crystal, symmetry, theory, result
FrMgAlF6, Imma, r2SCAN shifted to the HSE06 gap, refractive index at long wavelengths 1.47; electronic permittivity 2.15; refractive index at 589 nm 1.47; birefringence at long wavelengths 0.003; birefringence at 589 nm 0.003; Abbe number 110
trigonal Pu₂H₂I₃Br, "P3m1, #156", r2SCAN+rVV10 shifted to the HSE06 gap, refractive index at long wavelengths 2.16; electronic permittivity 4.65; refractive index at 589 nm 2.23; birefringence at long wavelengths 0.057; birefringence at 589 nm 0.101; Abbe number 15
monoclinic Li₂ThCl₈, "C2/m, #12", r2SCAN+rVV10 shifted to the HSE06 gap, refractive index at long wavelengths 1.68; electronic permittivity 2.84; refractive index at 589 nm 1.72; birefringence at long wavelengths 0.189; birefringence at 589 nm 0.218; Abbe number 31
hexagonal WMoTeSe₃, "P-6m2, #187", r2SCAN+rVV10 shifted to the HSE06 gap, refractive index at long wavelengths 3.66; electronic permittivity 13.4; refractive index at 589 nm 4.17; birefringence at long wavelengths 0.772; birefringence at 589 nm 0.954; onset of direct absorption at 1 per μm 1.54 eV
Fe(C3H6O)2(SCN)2, P-1, r2SCAN+rVV10 shifted to the HSE06 gap, refractive index at long wavelengths 1.71; electronic permittivity 2.94; refractive index at 589 nm 1.75; birefringence at long wavelengths 0.364; birefringence at 589 nm 0.408; Abbe number 25
NH4CaBr3, P21, r2SCAN+rVV10 shifted to the HSE06 gap, refractive index at long wavelengths 1.75; electronic permittivity 3.07; refractive index at 589 nm 1.78; birefringence at long wavelengths 0.022; birefringence at 589 nm 0.024; Abbe number 36
KOsTeO6, P312, r2SCAN shifted to the HSE06 gap, refractive index at long wavelengths 2.05; electronic permittivity 4.19; refractive index at 589 nm 2.33; birefringence at long wavelengths 0.403; birefringence at 589 nm 0.783; onset of direct absorption at 1 per μm 2.16 eV
PbCrSeO6, C2, r2SCAN shifted to the HSE06 gap, refractive index at long wavelengths 2.29; electronic permittivity 5.27; refractive index at 589 nm 2.38; birefringence at long wavelengths 0.178; birefringence at 589 nm 0.190; onset of direct absorption at 1 per μm 2.02 eV
orthorhombic GdCdTiSbO₇, "Imma, #74", r2SCAN shifted to the HSE06 gap, refractive index at long wavelengths 2.08; electronic permittivity 4.31; refractive index at 589 nm 2.13; birefringence at long wavelengths 0.031; birefringence at 589 nm 0.035; Abbe number 29
orthorhombic Ba₃NbAs₃O, "Pnma, #62", r2SCAN+rVV10 shifted to the HSE06 gap, refractive index at long wavelengths 2.76; electronic permittivity 7.63; refractive index at 589 nm 3.59; birefringence at long wavelengths 0.413; birefringence at 589 nm 0.952; onset of direct absorption at 1 per μm 1.78 eV
MgZn4S5, P3m1, r2SCAN shifted to the HSE06 gap, refractive index at long wavelengths 2.22; electronic permittivity 4.91; refractive index at 589 nm 2.30; birefringence at long wavelengths 0.008; birefringence at 589 nm 0.008; Abbe number 21
trigonal RbAgAl₂Cl₈, "P-3, #147", r2SCAN+rVV10 shifted to the HSE06 gap, refractive index at long wavelengths 1.68; electronic permittivity 2.84; refractive index at 589 nm 1.70; birefringence at long wavelengths 0.001; birefringence at 589 nm 0.001; Abbe number 50